Computed values

Se in P3121
functional: PET-OMat-S+D3(BJ) (machine-learned potential)
conventional cell volume (3 atoms): 75.85 Å³

Hg2HfF8 in I-42m
functional: r²SCAN
unit-cell volume: 310.4 Å³
number of formula units Z: 2
volume per atom: 14.11 Å³

Ti2Ag in I4/mmm
functional: r²SCAN
volume of the conventional unit cell: 102.7 Å³
number of formula units Z: 2

Mg2Ni in Fm-3m
functional: GGA-PBEsol
unit cell volume (Z = 4): 224.0 Å³

SnTiBr6 in Fm-3m
functional: SevenNet-0 (machine-learned potential)
cell volume: 1372 Å³
number of atoms in the cell: 32

GaB5N5P in Amm2
functional: GFN1-xTB (tight binding)
unit cell volume: 267.5 Å³
number of atoms in the cell: 24

Mg2ZnCu2O5 in Imm2
functional: r²SCAN+rVV10
cell volume (Z = 2): 230.3 Å³

Pb4Cd2Te5Se in C2/m
functional: PET-MAD-S 1.6 (machine-learned potential)
cell volume V: 766.9 Å³
number of formula units Z: 2
volume per atom: 31.95 Å³

YScBN3 in Imm2
functional: DFT-LDA
unit-cell volume (Z = 2): 134.7 Å³

Zn4Te3S in P-43m
functional: GGA-PBE
cell volume V: 213.7 Å³
number of formula units Z: 1
volume per atom: 26.72 Å³

CuCoOSe in R3m
functional: GGA-PBE
unit cell volume (hexagonal axes, Z = 3): 174.6 Å³
volume per atom: 14.55 Å³

Hf3Pt in Cmcm
functional: GGA-PBE
cell volume: 333.9 Å³
number of atoms in the cell: 16
volume per atom: 20.87 Å³